DFT (r2SCAN) run on LiCr3O(PO4)3 [P21/m], (101) surface plane finished: surface energy = 0.9 J/m²
hybrid DFT (HSE06) run on Pd14AuBi [P4/mmm], neutral Bi-on-Pd antisite (site 5 of 5), 32-atom cell finished: density of states within about 0.4 eV of the Fermi level = 0.764 states/eV per atom
MACE-MPA-0 (machine-learned potential) run on Pb6S2Se3Te [P2/m] finished: volume = 30 Å³ per atom
r²SCAN + spin-orbit coupling run on ScInVCl6 [P-31c] finished: orbital moments (spins along c, V) = -0.025 μB, orbital moments (spins along [1 −1 0], V) = -0.024 μB